Calculations on Rh2CrCa (P4/mmm) with DFT-r2SCAN yield a volume of the conventional unit cell of 65.76 Å³ and a number of formula units Z of 1.
Calculations on Cs2ZnGe3S8 (P21/c) with rev-vdW-DF2 (remark: it relaxed far from the starting structure) yield a volume of the conventional unit cell (Z = 4) of 1528 Å³ and a volume per atom of 27.28 Å³.
Calculations on Ga8Mg (I4/mmm) with DFT-r2SCAN yield a volume of the conventional unit cell (18 atoms) of 321.5 Å³ and a volume per atom of 17.86 Å³.
With DFT-r2SCAN, we obtain for Mn2BiSrO6 (I4mm) a volume of the conventional unit cell of 232.2 Å³ and a number of formula units Z of 2.
Calculations on Ca2PH (P3m1) with DFT-PBEsol yield a volume of the conventional unit cell (Z = 1) of 95.59 Å³.
Calculations on Al5HfMg2B4 (P-6m2) with DFT-r2SCAN yield a volume of the conventional unit cell of 166.3 Å³ and a number of atoms in the cell of 12.
Calculations on CuY27B53 (P-6m2) with DFT-r2SCAN yield a volume of the conventional unit cell of 993.1 Å³ and a number of formula units Z of 1.
Calculations on Pt3Ta2S8 (Pbam) with DFT-r2SCAN yield a volume of the conventional unit cell (26 atoms) of 537.7 Å³ and a volume per atom of 20.68 Å³.
With rev-vdW-DF2, we obtain for Ba4AsSe2I (P2/m) a volume of the conventional unit cell of 314.6 Å³ and a number of atoms in the cell of 8.
With r²SCAN+rVV10, we obtain for RbGaTe2 (C2/m) a volume of the conventional unit cell of 584.6 Å³, a number of atoms in the cell of 16 and a volume per atom of 36.54 Å³.
Calculations on LuAsP4 (P21/m) with DFT-r2SCAN yield a volume of the conventional unit cell of 243.7 Å³, a number of atoms in the cell of 12 and a volume per atom of 20.31 Å³.
With DFT (LDA), we obtain for CuAgZnGeS4 (I-4) a volume of the conventional unit cell of 303.2 Å³ and a number of atoms in the cell of 16.
Calculations on KAuBr4 (C2/c) with r²SCAN+rVV10 yield a volume of the conventional unit cell of 747.1 Å³, a number of atoms in the cell of 24 and a volume per atom of 31.13 Å³.
Calculations on indium suboxide (Pn-3m) with PET-MAD-S 1.6 (machine-learned potential) yield a volume of the conventional unit cell (6 atoms) of 123.9 Å³ and a volume per atom of 20.65 Å³.
With DFT-r2SCAN, we obtain for K2CuFeC6N6 (P-1) a volume of the conventional unit cell of 249.9 Å³, a number of atoms in the cell of 16 and a volume per atom of 15.62 Å³.
Calculations on NbSeTe (P-3m1) with DFT (LDA) yield a volume of the conventional unit cell of 138.7 Å³ and a number of formula units Z of 2.